Computed values

| Formula | Space group | Theory | Result |
|---|---|---|---|
| thallium(I) orthovanadate | Imm2 | r2SCAN | calculated band gap 2.81 eV |
| LaYPd4 | Cmcm | r2SCAN | mean Bader effective charge QB of La 1.48 e; mean Bader effective charge QB of Y 1.68 e; mean Bader effective charge QB of Pd -0.79 e |